Calculated properties

- Ag2Al2SnS6 (C2/m): r2SCAN meta-GGA nearest neighbours (Ag–S) 2.36 Å, nearest neighbours (Al–S) 2.39 Å, nearest neighbours (Sn–S) 2.53 Å